Computed values

monoclinic KAgBeBr4 [P21/m]; r2SCAN+rVV10 shifted to the HSE06 gap; long-wavelength refractive index 1.84; ε∞ 3.39; refractive index at 589 nm 1.88; double refraction at long wavelengths 0.038; birefringence at 589 nm 0.040; Abbe value 35